1. trigonal CuFe<sub>2</sub>O<sub>9</sub>Sr<sub>3</sub> (space group P-3m1): r²SCAN+U distance to the convex hull 48 meV atom⁻¹, density of states at the Fermi energy 0.31 per eV per atom, unrenormalized Sommerfeld coefficient γ<sub>0</sub> 11.1 mJ/(mol K²), density 5.71 g/cc
2. rhombohedral Al<sub>4</sub>Rh<sub>3</sub> (space group R-3m): r²SCAN distance to the convex hull 64 meV atom⁻¹, cohesive energy of the solid 5.36 eV per atom, density of states at the Fermi energy 0.48 per eV per atom, unrenormalized Sommerfeld coefficient γ<sub>0</sub> 7.91 mJ/(mol K²), density 6.77 g/cc
3. hexagonal Cu<sub>3</sub>Mn (space group P6<sub>3</sub>/mmc): r²SCAN distance to the convex hull 35 meV atom⁻¹, cohesive energy of the solid 3.74 eV per atom, density of states at the Fermi energy 0.40 per eV per atom, unrenormalized Sommerfeld coefficient γ<sub>0</sub> 3.80 mJ/(mol K²), density 8.26 g/cc
4. cubic NbO (space group Pm-3m): PBEsol+DMFT coefficient of the T-linear term in the electronic heat capacity 2.560 mJ/(mol K²); vs measured: Sommerfeld coefficient = 2.48 mJ/(mol K²) (ordered defect NaCl)
5. trigonal AlCNbZr (space group P-3m1): PBEsol+DMFT coefficient of the T-linear term in the electronic heat capacity 3.576 mJ/(mol K²)
6. cubic Ge<sub>12</sub>Pt<sub>4</sub>Y (space group Im-3): r²SCAN distance to the convex hull 57 meV atom⁻¹, cohesive energy of the solid 4.66 eV per atom, density of states at the Fermi energy 0.52 per eV per atom, unrenormalized Sommerfeld coefficient γ<sub>0</sub> 20.9 mJ/(mol K²), density 8.99 g/cc, ΔE<sub>f</sub> with SOC -0.338 eV per atom
7. hexagonal Ga<sub>3</sub>SZr<sub>5</sub> (space group P6<sub>3</sub>/mcm): r²SCAN distance to the convex hull 0.0 meV atom⁻¹, cohesive energy of the solid 5.37 eV per atom, density of states at the Fermi energy 0.59 per eV per atom, unrenormalized Sommerfeld coefficient γ<sub>0</sub> 12.51 mJ/(mol K²), density 6.68 g/cc
8. hexagonal Co<sub>3</sub>N (space group P6<sub>3</sub>22): PBEsol+DMFT coefficient of the T-linear term in the electronic heat capacity 41.96 mJ/(mol K²)